First-principles data

We ran DFT (r2SCAN) on Lu7YO12 (space group I212121, orthorhombic) and found that its single-axis rms displacement u_rms (Lu, 298 K) is 0.061 Å, its single-axis rms displacement u_rms (Y, 298 K) is 0.061 Å and its single-axis rms displacement u_rms (O, 298 K) is 0.072 Å.